Simulation summary

Calculations on TaV2Ge6 in C222 with DFT (r2SCAN) yield an unsigned on-site spin magnetic moment (V, w/ SOC) of 0.41 μ_B and a total m_s (with SOC) of 0.79 μB per formula unit.
With r2SCAN+U+rVV10, we obtain for Tl2MnBr4Cl2 in I4/mmm an unsigned on-site spin magnetic moment (Mn, w/ SOC) of 3.32 μ_B.
With DFT (r2SCAN), we obtain for Sc2CrNpO8 in Cmmm an unsigned on-site spin magnetic moment (Cr, w/ SOC) of 1.68 μ_B and an unsigned on-site spin magnetic moment (Np, w/ SOC) of 0.99 μ_B.
With r2SCAN+U, we obtain for Bi3MnO7 in Pm an unsigned on-site spin magnetic moment (Mn, w/ SOC) of 2.66 μ_B.
Calculations on Rb2U2TiSe6 in C2/m with r2SCAN+rVV10 yield an unsigned on-site spin magnetic moment (U, w/ SOC) of 2.12 μ_B, an unsigned on-site spin magnetic moment (Ti, w/ SOC) of 1.08 μ_B and a total m_s (with SOC) of 5.78 μB per formula unit.
With DFT (r2SCAN), we obtain for Sr2TiPt4Ga3 in P-4m2 an unsigned on-site spin magnetic moment (Ti, w/ SOC) of 0.19 μ_B.
Calculations on CrAmO3 in Pnma with r2SCAN+U yield an unsigned on-site spin magnetic moment (Cr, w/ SOC) of 2.36 μ_B, an unsigned on-site spin magnetic moment (Am, w/ SOC) of 5.26 μ_B and a total m_s (with SOC) of 5.83 μB per formula unit.
With DFT (r2SCAN), we obtain for V2WPt5 in Pbam an unsigned on-site spin magnetic moment (V, w/ SOC) of 1.42 μ_B.
Calculations on LaBiRu2O7 in Imma with DFT (r2SCAN) yield an unsigned on-site spin magnetic moment (Ru, w/ SOC) of 1.06 μ_B and a total m_s (with SOC) of 0.07 μB per formula unit.
Calculations on Ra3MnN3 in P63/m with r2SCAN+rVV10 yield an unsigned on-site spin magnetic moment (Mn, w/ SOC) of 0.97 μ_B.
With DFT (r2SCAN), we obtain for V2Pd8Au in C2/m an unsigned on-site spin magnetic moment (V, w/ SOC) of 1.52 μ_B.
With DFT (r2SCAN), we obtain for Rb3TeF8 in I-42m an unsigned on-site spin magnetic moment (Te, w/ SOC) of 0.17 μ_B.
Calculations on MnCoPt2 in P4/mmm with DFT (r2SCAN) yield an unsigned on-site spin magnetic moment (Mn, w/ SOC) of 3.93 μ_B and an unsigned on-site spin magnetic moment (Co, w/ SOC) of 2.16 μ_B.
Calculations on UCoGe in P6_3/mmc with DFT (r2SCAN) yield an unsigned on-site spin magnetic moment (U, w/ SOC) of 1.95 μ_B, an unsigned on-site spin magnetic moment (Co, w/ SOC) of 1.42 μ_B and a total m_s (with SOC) of 0.92 μB per formula unit.
With DFT (r2SCAN), we obtain for Na3Cr2USe6 in C2/m an unsigned on-site spin magnetic moment (Cr, w/ SOC) of 3.25 μ_B, an unsigned on-site spin magnetic moment (U, w/ SOC) of 2.13 μ_B and a total m_s (with SOC) of 8.89 μB per formula unit.
Calculations on Ba3Hf2VO9 in C2/m with r2SCAN+U yield an unsigned on-site spin magnetic moment (V, w/ SOC) of 0.79 μ_B.